Simulation summary

Calculations on Sc$_{2}$PdAuGa$_{4}$ (space group Amm2) with PBEsol+DMFT yield an electronic heat capacity coefficient γ of 4.896 mJ/(mol K²).
Calculations on the (11$\bar{2}$0) face of TiCoAl$_{2}$ (space group R$\bar{3}$m) (5.5 Å film) with PBEsol+DMFT yield an electronic heat capacity coefficient γ of 25.392 mJ/(mol K²).
With r2SCAN+rVV10, we obtain for olivine-type Li$_{2}$ZnI$_{4}$ an isochoric heat capacity (50 K) of 87.5 J/(mol K), an isochoric heat capacity (100 K) of 134.4 J/(mol K), an isochoric heat capacity (200 K) of 161.7 J/(mol K), an isochoric heat capacity (298 K) of 168.7 J/(mol K), an isochoric heat capacity (600 K) of 172.9 J/(mol K) and an isochoric heat capacity (1000 K) of 174.3 J/(mol K).
With r2SCAN+U, we obtain for Ge2V2O7 (space group C2/c) a vibrational entropy (50 K) of 13 J/(mol K), a vibrational entropy (100 K) of 51 J/(mol K), a vibrational entropy (200 K) of 130 J/(mol K), a vibrational entropy (298 K) of 200 J/(mol K), a vibrational entropy (600 K) of 358 J/(mol K) and a vibrational entropy (1000 K) of 488 J/(mol K).
Calculations on BaPtIn$_{2}$ (space group Cmcm) with r2SCAN yield an energy above hull of 0.0 meV/atom, a cohesive energy of 3.91 eV/atom, a states at Fermi level of 0.41 per eV per atom, an unenhanced Sommerfeld coefficient of 3.84 mJ/(mol K²), a density of 8.62 g/cm³ and a formation energy with spin-orbit coupling of -0.764 eV/atom.
Calculations on Sr$_{2}$LaAu$_{2}$ (space group P4/mbm) with r2SCAN yield an energy above hull of 69 meV/atom, a cohesive energy of 3.52 eV/atom, a states at Fermi level of 0.89 per eV per atom, an unenhanced Sommerfeld coefficient of 10.50 mJ/(mol K²), a density of 7.52 g/cm³ and a formation energy with spin-orbit coupling of -0.656 eV/atom.
Calculations on YRhP (space group I4$_{1}$md) with r2SCAN yield an energy above hull of 9 meV/atom, a cohesive energy of 5.71 eV/atom, a states at Fermi level of 0.44 per eV per atom, an unenhanced Sommerfeld coefficient of 3.15 mJ/(mol K²) and a density of 6.68 g/cm³.
Calculations on Ni$_{3}$Sn$_{2}$ with platinum occupying 2 out of 12 nickel sites with r2SCAN yield a volume change on forming from the elements of -13.10 %, a heat of formation of -0.3240 eV/atom and an energy above competing phases of 0.0092 eV/atom.
With r2SCAN, we obtain for Ti2NbZn (space group P4/mmm) an energy above hull of 25 meV/atom, a cohesive energy of 4.43 eV/atom, a states at Fermi level of 0.76 per eV per atom, an unenhanced Sommerfeld coefficient of 7.16 mJ/(mol K²) and a density of 6.28 g/cm³.
Calculations on Zr$_{3}$IrPt$_{2}$Al$_{3}$ (space group P$\bar{6}$2m) with r2SCAN yield an energy above hull of 0.0 meV/atom, a cohesive energy of 6.26 eV/atom, a states at Fermi level of 0.59 per eV per atom, an unenhanced Sommerfeld coefficient of 12.42 mJ/(mol K²), a density of 9.80 g/cm³ and a formation energy with spin-orbit coupling of -1.114 eV/atom.
With PBEsol+DMFT, we obtain for LaNi$_{2}$PO (space group Cmcm) an electronic heat capacity coefficient γ of 9.480 mJ/(mol K²).
With r2SCAN, we obtain for Ti$_{5}$Se$_{4}$ (space group I4/m) an energy above hull of 0.0 meV/atom, a cohesive energy of 4.90 eV/atom, a states at Fermi level of 0.48 per eV per atom, an unenhanced Sommerfeld coefficient of 10.17 mJ/(mol K²) and a density of 5.55 g/cm³.
With r2SCAN+rVV10, we obtain for amorphous In$_{0.66}$Sn$_{0.23}$Al$_{0.11}$O$_{1.615}$ (remark: a learned potential made the glass) a vibrational entropy at 300 K of 2.49 k_B per atom and a zero-point energy of 65.6 meV/atom.
Calculations on Pd$_{3}$Cu$_{2}$Zn (space group P4/mmm) with r2SCAN yield an energy above hull of 15 meV/atom, a cohesive energy of 3.91 eV/atom, a states at Fermi level of 0.21 per eV per atom, an unenhanced Sommerfeld coefficient of 2.94 mJ/(mol K²) and a density of 10.56 g/cm³.
With r2SCAN+rVV10, we obtain for Co$_{2}$Se$_{2}$ICl (space group Pmm2) an energy above hull of 107 meV/atom, a cohesive energy of 3.43 eV/atom, a states at Fermi level of 0.12 per eV per atom, an unenhanced Sommerfeld coefficient of 1.68 mJ/(mol K²), a density of 5.66 g/cm³ and a formation energy with spin-orbit coupling of -0.407 eV/atom.
With r2SCAN, we obtain for SrCaSbF$_{2}$ (space group I4mm) an energy above hull of 39 meV/atom, a cohesive energy of 4.61 eV/atom, a states at Fermi level of 0.14 per eV per atom, an unenhanced Sommerfeld coefficient of 1.70 mJ/(mol K²), a density of 4.48 g/cm³ and a formation energy with spin-orbit coupling of -2.977 eV/atom.
Calculations on BaCo$_{2}$Sn$_{2}$O$_{7}$ (space group C2/m) with r2SCAN+U yield a vibrational entropy (50 K) of 16 J/(mol K), a vibrational entropy (100 K) of 66 J/(mol K), a vibrational entropy (200 K) of 175 J/(mol K), a vibrational entropy (298 K) of 264 J/(mol K), a vibrational entropy (600 K) of 450 J/(mol K) and a vibrational entropy (1000 K) of 598 J/(mol K).
Calculations on In$_{3}$SbTe$_{2}$ (space group Immm) with r2SCAN+rVV10 yield an energy above hull of 43 meV/atom, a cohesive energy of 2.94 eV/atom, a states at Fermi level of 0.27 per eV per atom, an unenhanced Sommerfeld coefficient of 3.84 mJ/(mol K²), a density of 6.92 g/cm³ and a formation energy with spin-orbit coupling of -0.313 eV/atom.
Calculations on Ca$_{2}$In$_{3}$Sn$_{3}$ (space group Pmmm) with r2SCAN yield an energy above hull of 42 meV/atom, a cohesive energy of 3.04 eV/atom, a states at Fermi level of 0.48 per eV per atom, an unenhanced Sommerfeld coefficient of 8.96 mJ/(mol K²), a density of 6.18 g/cm³ and a formation energy with spin-orbit coupling of -0.395 eV/atom.
With PBEsol+DMFT, we obtain for the (010) face of CoRhAs$_{2}$ (space group P2$_{1}$/m) (7.0 Å film) an electronic heat capacity coefficient γ of 11.760 mJ/(mol K²).
With PBEsol+DMFT, we obtain for VTe$_{2}$ (space group P6$_{3}$mc) an electronic heat capacity coefficient γ of 19.605 mJ/(mol K²).
Calculations on orthorhombic antiperovskite Ca$_{3}$AsN with r2SCAN, harmonic yield a ratio of the lowest phonon gap's upper edge to its lower (1 if there is no gap) by r2SCAN of 1, a zero-point energy by r2SCAN of 39.7 meV per atom and a vibrational entropy at 298 K by r2SCAN of 149.0 J/(mol K).
With r2SCAN, quasi-harmonic to first order, at constant pressure, with the electrons' part, if any, we obtain for NaN$_{3}$ (space group Pa$\bar{3}$) a heat capacity at constant pressure at 300 K by r2SCAN of 74.8 J/(mol K). In experiments on NaN3 (R-3m), the heat capacity is 76.6 J/(mol K) (298 K).
Calculations on CoPdTeO$_{6}$ (space group P$\bar{3}$1c) with r2SCAN+U yield a vibrational entropy (50 K) of 7.2 J/(mol K), a vibrational entropy (100 K) of 31.5 J/(mol K), a vibrational entropy (200 K) of 92.7 J/(mol K), a vibrational entropy (298 K) of 149.4 J/(mol K), a vibrational entropy (600 K) of 280.8 J/(mol K) and a vibrational entropy (1000 K) of 388.8 J/(mol K).
With r2SCAN+rVV10, we obtain for amorphous Ta$_{0.52}$Si$_{0.33}$Nb$_{0.15}$O$_{2.335}$ (remark: a learned potential made the glass) a vibrational entropy at 300 K of 2.21 k_B per atom and a zero-point energy of 81.7 meV/atom.
Calculations on BaBiGaO$_{4}$ (space group P2$_{1}$/m) with r2SCAN yield an isochoric heat capacity (50 K) of 45.5 J/(mol K), an isochoric heat capacity (100 K) of 81.9 J/(mol K), an isochoric heat capacity (200 K) of 121.8 J/(mol K), an isochoric heat capacity (298 K) of 143.5 J/(mol K), an isochoric heat capacity (600 K) of 165.2 J/(mol K) and an isochoric heat capacity (1000 K) of 170.8 J/(mol K).
Calculations on HfAuCoZn (space group F$\bar{4}$3m) with PBEsol+DMFT (remark: not the ground state) yield an electronic heat capacity coefficient γ of 24.604 mJ/(mol K²).
With r2SCAN+U, we obtain for MnCr$_{2}$AsO$_{8}$ (space group Cmmm) an energy above hull of 13 meV/atom, a states at Fermi level of 0.18 per eV per atom, an unenhanced Sommerfeld coefficient of 5.2 mJ/(mol K²) and a density of 5.31 g/cm³.
With PBEsol+DMFT, we obtain for PtPdCo$_{2}$ (space group Cmmm) an electronic heat capacity coefficient γ of 126.48 mJ/(mol K²).
With r2SCAN, we obtain for Ti$_{4}$Ir$_{5}$Ga (space group P4/mmm) an energy above hull of 53 meV/atom, a cohesive energy of 6.59 eV/atom, a states at Fermi level of 0.72 per eV per atom, an unenhanced Sommerfeld coefficient of 17.1 mJ/(mol K²), a density of 13.84 g/cm³ and a formation energy with spin-orbit coupling of -0.858 eV/atom.
With PBEsol+DMFT, we obtain for Fe$_{2}$C (space group I4/mcm) an electronic heat capacity coefficient γ of 42.21 mJ/(mol K²).
With PBEsol+DMFT, we obtain for TaW$_{2}$Co$_{12}$ (space group I4/m) an electronic heat capacity coefficient γ of 118.32 mJ/(mol K²).